Cu2Pd7 (No. 12)
functional: optPBE-vdW
volume of the unit cell (18 atoms): 266.6 Å³

hexagonal diamond Si (P63/mmc)
functional: SCAN
volume of the conventional unit cell (4 atoms): 80.24 Å³
volume per atom: 20.06 Å³

Ag3F7Si (No. 8)
functional: r²SCAN
conventional cell volume: 284.7 Å³
number of formula units Z: 2

BaPbO3 (barium metaplumbate) (No. 148)
functional: LDA
unit cell volume (hexagonal axes): 512.8 Å³
number of atoms in the cell: 30

Co3NiSi8 (No. 47)
functional: PBEsol
unit cell volume: 150.8 Å³
number of atoms in the cell: 12

BaIn2O4 (No. 173)
functional: r²SCANh
volume of the unit cell (56 atoms): 1030 Å³

sinhalite (AlBMgO4)
functional: r²SCAN+rVV10
cell volume (28 atoms): 239.7 Å³

rock-salt zinc oxide (No. 225)
functional: rigid-ion Morse (force field)
conventional cell volume: 72.43 Å³
number of formula units Z: 4
volume per atom: 9.053 Å³